We ran LDA on a sheet of SnZnSSe (P3m1) (2 layers) (remark: doubtful) and found that its surface electron affinity is 4.16 eV.
We ran r2SCAN with HSE06 band edges on a vacancy on the Si sublattice in SrCaSi (No. 62) (remark: further charges may be stable) and found that its transition level above valence band (+2/+1) is 0.68 eV and its transition level below conduction band (+2/+1) is 0.17 eV.
We ran r2SCAN on Ti₃C₂Sb (No. 194) and found that its interband ε2 (0.5 eV) is 79, its interband ε2 (0.75 eV) is 38, its interband ε2 (1 eV) is 34, its interband ε2 (1.25 eV) is 31, its interband ε2 (1.5 eV) is 22 and its interband ε2 (2 eV) is 13.
We ran r2SCAN+rVV10 with HSE06 band edges on 1L-YOBr/1L-PtSeS (remark: this method failed a lab check: barrier for holes) and found that its hole barrier from the lower sheet into the upper is 1.33 eV.
When RbSrCrCl₆ (No. 163) is calculated with r2SCAN+U+rVV10, the effective density of valence states at 300 K is 8.8e+20 per cm³, the distance to the next valence band of its spin is 0.00 eV and the distance to the valence top of the other spin is 0.20 eV.
We ran r2SCAN on Y₁₂Al₇P (No. 140) and found that its states at the Fermi level is 0.47 per eV per atom.
When LaPd₂Cu₃ (No. 191) is calculated with r2SCAN, the colour CIELAB (L*) is 80, the colour CIELAB (a*) is 0.00, the colour CIELAB (b*) is 3 and the colour CIELAB (C*) is 3.
We ran r2SCAN+rVV10 with HSE06 band edges on interstitial Se in NaSmSe2 (R-3m) (in the growth that favours it most) (remark: further charges may be stable) and found that its formation energy with Fermi level at valence band top (charge +2) is 0.85 eV, its formation energy with Fermi level at valence band top (charge +1) is 1.27 eV, its formation energy with Fermi level at valence band top (charge 0) is 1.65 eV and its formation energy with Fermi level at valence band top (charge -2) is 6.50 eV.